r2SCAN+rVV10 predicts that rhombohedral TlTbSe2 (R-3m) has a CV at 50 K of 53.2 J/(mol K), a CV at 100 K of 82.0 J/(mol K), a CV at 200 K of 94.8 J/(mol K), a CV at 298 K of 97.2 J/(mol K), a CV at 600 K of 99.2 J/(mol K) and a CV at 1000 K of 99.6 J/(mol K).
In experiments on Mg2Si (C1, Fm-3m), the heat capacity is 67.84 J/(mol K) (298 K). DFT-r2SCAN predicts that Mg2Si (Pnma) has a CV at 50 K of 12.6 J/(mol K), a CV at 100 K of 38.1 J/(mol K), a CV at 200 K of 61.2 J/(mol K), a CV at 298 K of 68.1 J/(mol K), a CV at 600 K of 73.2 J/(mol K) and a CV at 1000 K of 74.1 J/(mol K).